Computed values

BeZnSe2 (R3m); HSE06; theoretical bandgap energy 3.4 eV